Computed values

According to r2SCAN, CrCmO₄Cl (C2/m) has an energy of formation of -2.46 eV/atom.

According to HSE06+SOC, conduction-band electrons in LaAlH₆ (R-3m) has a Seebeck coefficient at 900 K (doping 1e+18 per cm³) of -678 μV/K, a Seebeck coefficient at 900 K (doping 1e+19 per cm³) of -481 μV/K, a Seebeck coefficient at 900 K (doping 1e+20 per cm³) of -292 μV/K and a Seebeck coefficient at 900 K (doping 1e+21 per cm³) of -139 μV/K.